Computed values

CsCl-type AlRh by rev-vdW-DF2 → volume of the conventional unit cell (2 atoms) 26.90 Å³
titanium copper germanide Ti2CuGe (space group #123) by GGA-PBEsol → volume of the conventional unit cell (4 atoms) 57.37 Å³
lutetium rhodium germanide Lu4Rh7Ge6 (space group #229) by r2SCAN meta-GGA → volume of the conventional unit cell (34 atoms) 563.0 Å³
AlCaSiF (space group #129) by r2SCAN meta-GGA → volume of the conventional unit cell 141.7 Å³, number of formula units Z 2
Y-Cu-Ga compound Y2CuGa (space group #225) by rSCAN → volume of the conventional unit cell 350.8 Å³, number of atoms in the cell 16
NiMn4C2As (space group #187) by r2SCAN meta-GGA (remark: doubtful) → volume of the conventional unit cell 88.96 Å³, number of formula units Z 1, volume per atom 11.12 Å³
Y-Pd-In compound YPdIn (space group #62) by GGA-PBE → volume of the conventional unit cell (12 atoms) 267.4 Å³
yttrium bismuth oxide YBiO3 (space group #161) by GGA-PBEsol → volume of the conventional unit cell (hexagonal axes) 460.5 Å³, number of formula units Z 6
Ta3Ru (space group Fm-3m) by vdW-DF-cx → volume of the conventional unit cell (16 atoms) 262.6 Å³
iron zinc telluride FeZnTe2 (space group #115) by GGA-PBEsol → volume of the conventional unit cell (Z = 1) 106.3 Å³, volume per atom 26.57 Å³
Ca-Pd-Zn-Sn compound Ca2Pd4ZnSn3 (space group #115) by r2SCAN meta-GGA → volume of the conventional unit cell (Z = 1) 214.9 Å³, volume per atom 21.49 Å³
calcium copper oxide Ca5Cu6O12 (space group #13) by r²SCAN+U → volume of the conventional unit cell (Z = 2) 560.7 Å³
NiIn3Sn (space group C2/m) by r2SCAN meta-GGA → volume of the conventional unit cell 452.8 Å³, number of atoms in the cell 20
Cu-Cd-Sn compound Cu2CdSn (space group #187) by MACE-MPA-0 (machine-learned potential) → volume of the conventional unit cell 76.93 Å³, number of formula units Z 1
GaTiS2 (space group P63/mmc) by r2SCAN meta-GGA → volume of the conventional unit cell 160.7 Å³, number of atoms in the cell 8
ZrW2CrN2 (space group P4mm) by SevenNet-0 (machine-learned potential) → volume of the conventional unit cell 71.91 Å³, number of atoms in the cell 6
AlGeS (space group Cmcm) by r2SCAN meta-GGA → volume of the conventional unit cell (24 atoms) 719.5 Å³
MnPtGa (space group P63/mmc) by GGA-PBEsol → volume of the conventional unit cell 85.23 Å³, number of formula units Z 2
Na2GeO3 (space group #12) by r2SCAN meta-GGA → volume of the conventional unit cell 249.6 Å³, number of atoms in the cell 24
tin lead silicide SnPbSi (space group #156) by GGA-PBE → volume of the conventional unit cell (Z = 4) 393.4 Å³
Mg3LaSb5Se6S6 (space group #8) by r²SCANh → volume of the conventional unit cell (42 atoms) 1156 Å³
magnesium chromium nitride Mg2CrN3 (space group #36) by r2SCAN meta-GGA → volume of the conventional unit cell (24 atoms) 280.6 Å³, volume per atom 11.69 Å³
Ti-Au-Ag compound TiAuAg (space group #107) by GGA-PBEsol → volume of the conventional unit cell 98.48 Å³, number of formula units Z 2, volume per atom 16.41 Å³
plattnerite (PbO2) by MS1 → volume of the conventional unit cell 86.98 Å³, number of atoms in the cell 6, volume per atom 14.50 Å³